Computed values

Within DFT-r2SCAN, CaWO4 (No. 13) is found to have a hole mass (at 7° from a) of 2.1 m_e, a hole mass (along b) of 6.7 m_e and a hole mass (at 7° from the normal to the ab plane) of 9.3 m_e.